Calculations on Ga<sub>3</sub>Cu<sub>2</sub>Ba<sub>3</sub> [C2/m] with r2SCAN meta-GGA yield an interband ε2 (0.5 eV) of 61, an interband ε2 (0.75 eV) of 41, an interband ε2 (1 eV) of 27, an interband ε2 (1.25 eV) of 23, an interband ε2 (1.5 eV) of 18 and an interband ε2 (2 eV) of 14.
With r2SCAN meta-GGA, we obtain for Co<sub>4</sub>La<sub>2</sub>Ba<sub>2</sub>O<sub>11</sub> [Pmmm] a formation energy of -2.31 eV/atom.
With HSE06 hybrid DFT, we obtain for RuLu<sub>2</sub>O<sub>6</sub> [P-1] a calculated band gap of 2.11 eV.
Calculations on Sn<sub>3</sub>Cs<sub>2</sub>I<sub>8</sub> [C2/m] with r²SCAN+rVV10 yield a nearest neighbours (Sn–I) of 3.08 Å and a nearest neighbours (Cs–I) of 3.76 Å.
Calculations on Hf<sub>4</sub>BN [Cmmm] with DFT (PBEsol) yield a formation energy of -0.82 eV/atom.
Calculations on tin-site antimony in SnCdAg<sub>2</sub>Se<sub>2</sub>S<sub>2</sub> [Fmm2] with r²SCAN+rVV10 with HSE06 band edges yield an emission width at 300 K (hole capture at charge 0) of 0.28 eV.
Calculations on W<sub>3</sub>SiN<sub>6</sub> [P6<sub>3</sub>/mcm] with r2SCAN meta-GGA yield a density of 10.52 g/cm³, an energy above competing phases of 291 meV/atom, a cohesive energy of 6.18 eV/atom and a states at Fermi level of 0.11 per eV per atom.
With r2SCAN meta-GGA, we obtain for PdRhSrSb<sub>2</sub> [P4/nmm] a plasma frequency of 4.53 eV, a rms Fermi velocity of 6.10 ×10⁵ m/s, a resistivity times mean free path of 15.6 ×10⁻¹⁶ Ω m², a lowest plasma frequency of 3.23 eV, a highest plasma frequency of 5.05 eV and a resistivity times mean free path along best axis of 12.5 ×10⁻¹⁶ Ω m².
Calculations on GaIn<sub>3</sub>O<sub>6</sub> [Ia-3] with r2SCAN meta-GGA yield a formation energy of -1.87 eV/atom.
With DFT (PBEsol), we obtain for Fe2Si [P-62m] (at 1.5 GPa) a change in volume of -2.587 %.
Calculations on Ca2Rh3ZnAs4 [P-4m2] with r2SCAN meta-GGA yield an electrons per atom (filled shells, As 4p) of 3.9 and a band centre from the Fermi level (filled shells, As 4p) of -4.02 eV.
With r2SCAN meta-GGA, we obtain for NaHF2 [Pnnm] an electrons per atom (filled shells, H 1s) of 0.3, a band centre from the valence band top (filled shells, H 1s) of -4.51 eV, an electrons per atom (filled shells, F 2p) of 5.7 and a band centre from the valence band top (filled shells, F 2p) of -0.78 eV.
Calculations on GaSiO<sub>3</sub> [P-31m] (temp. 300 K) with r2SCAN meta-GGA yield a lattice thermal conductivity (a) of 50 W/(m K), a lattice thermal conductivity (b) of 50 W/(m K) and a lattice thermal conductivity (c) of 30 W/(m K).
With r2SCAN meta-GGA, we obtain for Ga<sub>2</sub>CoFe<sub>4</sub> [R-3m] a width of hyperbolic range of 0.00 eV and a mean interband ε2 from 800 to 2500 nm of 22.
Calculations on PrIr₂Ge₂ [P4/nmm, no. 129] with r2SCAN meta-GGA yield a rms displacement along one axis at 0 K (Pr) of 0.035 Å, a rms displacement along one axis at 0 K (Ir) of 0.030 Å and a rms displacement along one axis at 0 K (Ge) of 0.038 Å.
Calculations on Sc<sub>2</sub>GeSe [R-3m] with r2SCAN meta-GGA yield a resistivity at 300 K (a) of 24 μΩ cm and a resistivity at 300 K (c) of 27 μΩ cm.
Calculations on Zn<sub>2</sub>CuCa<sub>3</sub> [Pnma] with r2SCAN meta-GGA yield a formation energy of -0.20 eV/atom.
With r²SCAN+rVV10, we obtain for Mo<sub>2</sub>RuTe<sub>4</sub> [P-1] a states at Fermi level with spin-orbit coupling of 0.02 per eV per atom.
Calculations on TiHf<sub>3</sub>C<sub>4</sub> [Cmmm] with r2SCAN meta-GGA yield an elastic constant (C44) of 186 GPa, an elastic constant (C55) of 198 GPa and an elastic constant (C66) of 186 GPa.
With r²SCAN+rVV10, we obtain for the Si-terminated La<sub>2</sub>SiO<sub>5</sub>(010)–Os(0001) interface (remark: this method failed a lab check: a work of adhesion's change between two substrates) a work of separation of 1.14 J/m², a work of adhesion (at most twice the metal's surface energy) of 1.14 J/m² and a contact angle of 134 degrees.
Calculations on Al<sub>2</sub>Pt<sub>8</sub>Ge [C2/m] with r2SCAN meta-GGA yield a mean Bader charge (Pt) of -0.67 e, a mean Bader charge (Al) of 2.24 e and a mean Bader charge (Ge) of 0.89 e.
With r²SCAN+rVV10 with HSE06 band edges, we obtain for a P-4m2 InGaAs<sub>2</sub>(100) [zincblende (110)]/Pn-3m Cu<sub>2</sub>O(110) heterostructure a valence offset (film less substrate) of 0.45 eV and a conduction offset (film less substrate) of -0.94 eV.
Calculations on GaAlSc<sub>6</sub>N<sub>2</sub> [Fm-3m] with rMS-RPBEl yield a formation energy of -1.06 eV/atom.
With HSE06 hybrid DFT, we obtain for a silicon antisite on the magnesium site in clinopyroxene MgCaSi<sub>2</sub>O<sub>6</sub> (remark: further charges may be stable) a transition level above valence band (+2/0) of 5.20 eV and a transition level below conduction band (+2/0) of 1.81 eV.